{"compound": "YPd4Cu6Au2", "space_group": "Immm", "method": "r2SCAN meta-GGA", "density [g/cm³]": 11.27, "energy above competing phases [meV/atom]": 18, "cohesive energy [eV/atom]": 4.22, "states at Fermi level [per eV per atom]": 0.34}